Computed values

Fr2Mg3F8 [C2/m]
functional: r2SCAN meta-GGA
unit cell volume (26 atoms): 456.3 Å³
volume per atom: 17.55 Å³

In4AlN4Sb [R3m]
functional: DFT (PBEsol)
unit cell volume (hexagonal axes): 513.0 Å³
number of formula units Z: 3
volume per atom: 17.10 Å³

Na2AgSb [No. 216]
functional: r2SCAN+rVV10
unit cell volume (Z = 4): 347.4 Å³

CdReF6 [No. 148]
functional: r2SCAN meta-GGA
unit cell volume (hexagonal axes, 24 atoms): 349.4 Å³

B2NAs [No. 160]
functional: GFN1-xTB (tight binding)
unit cell volume (hexagonal axes): 116.7 Å³
number of atoms in the cell: 12

InAl7As7Bi [No. 8]
functional: r2SCAN meta-GGA
unit cell volume: 783.3 Å³
number of atoms in the cell: 32

Ba2CaH6 [Cmce]
functional: r2SCAN+rVV10
unit cell volume (36 atoms): 670.3 Å³

tin monocarbide (SnC) [No. 44]
functional: DFT-LDA
unit cell volume: 186.1 Å³
number of atoms in the cell: 12

SnGeSe2 [R-3m]
functional: DFT (PBEsol)
unit cell volume (hexagonal axes): 286.1 Å³
number of formula units Z: 3
volume per atom: 23.84 Å³

BaPaTaO6 [No. 216]
functional: r2SCAN meta-GGA
unit cell volume: 579.2 Å³
number of atoms in the cell: 36

VCu2 [No. 71]
functional: HSE06 hybrid DFT
unit cell volume (6 atoms): 72.66 Å³

BaGa4Ge3 [No. 123]
functional: HSE06 hybrid DFT
unit cell volume (Z = 1): 176.3 Å³